{"compound": "HfS6Zr2", "space_group": "C2/m", "method": "r2SCAN", "mean separation ⟨d⟩ between zirconium and its 6 closest neighbors [Å]": 2.564, "mean separation ⟨d⟩ between hafnium and its 6 closest neighbors [Å]": 2.539}